- HfZr12Al3 intermetallic [P4/mmm]: DFT-r2SCAN D(EF) 0.97 per eV per atom
- FeTi2O5 [C2/c], at 300 K: r²SCAN+U cubic force at classical thermal amplitudes (% of harmonic) 15, percent of heat-carrying phonon scattering due to four-phonon processes 6, wave-like tunneling share of κL in percent 13
- PtTe4Cl [C2/m]: r²SCAN+rVV10 Pt 5d PDOS per atom integrated over occupied states 8.8, centre of gravity of the occupied Pt 5d states with respect to the top of the valence band -3.68 eV, Te 5s PDOS per atom integrated over occupied states 1.9, centre of gravity of the occupied Te 5s states with respect to the top of the valence band -11.50 eV, Te 5p PDOS per atom integrated over occupied states 3.9, centre of gravity of the occupied Te 5p states with respect to the top of the valence band -3.41 eV
- AgScSe2(10-10)/SrIn2O4(100) stack: r²SCAN+rVV10 W_sep 1.07 J/m², shortest nearest-neighbor distance across the interface 1.85 Å, dipole potential step across the interface 3.02 eV
- Sr2Au2InGa5 intermetallic [C2]: PET-OMat-S (machine-learned potential) lowest optical-branch frequency at the BZ center (negative for an imaginary mode) 41.12 1/cm
- CeYBiO2 [I4mm]: DFT-r2SCAN Bi 6s PDOS per atom integrated over occupied states 1.7, centroid of the occupied Bi 6s PDOS (EF = 0) -10.62 eV, Bi 6p PDOS per atom integrated over occupied states 3.7, centroid of the occupied Bi 6p PDOS (EF = 0) -1.98 eV, O 2p PDOS per atom integrated over occupied states 4.8, centroid of the occupied O 2p PDOS (EF = 0) -5.02 eV
- Pt3Fe4 [R3]: AM05 density of states within about 0.2 eV of the Fermi energy 0.814 states/eV per atom, spin polarization around the Fermi energy -50.16 %, maximum site-projected spin moment 2.822 Bohr magnetons
- cubic aluminum nitride [F-43m]: HSE06+D3 calculated band gap 4.58 eV [measured: band gap 5.34 eV (zincblende)]